DFT results

Compound & Symmetry & Theory & Field gradient Vzz at I [10²¹ V/m²] & Asymmetry η of the gradient at I & Frequency of ¹²⁷I's highest NQR line [MHz] \\
\hline
AgICl2 & #12 & r²SCAN+D4 & 191.93 & 0.02 & 957.8 \\